At the DFT (PBEsol) level, RuNi3Cu4 in Cmm2 shows a formation energy of 0.1 eV/atom.